At the PBEsol level, BaPdSn₃ [I4mm, #107] shows a cell volume V (Z = 2) of 264.3 Å³.
According to mBEEF, YScSe₂ [R3m, #160] has a cell volume V (hexagonal axes, Z = 3) of 269.7 Å³.
At the r2SCAN level, CoNiTe₄ [P2₁/c, #14] shows a cell volume V (12 atoms) of 255.0 Å³ and a volume per atom of 21.25 Å³.
According to PET-OMAD-S (machine-learned potential), rock-salt TiC [Fm-3m, #225] has a cell volume V (8 atoms) of 79.13 Å³.